Within HSE06, Li2MgCoF6 in R3 is found to have a bulk elastic modulus of 78 GPa.